Calculated properties

* P41212 SiO2(100) on P-3m1 AgScSe2(10-10): r2SCAN+rVV10 with HSE06 band edges valence offset (film less substrate) -3.89 eV, conduction offset (film less substrate) 2.32 eV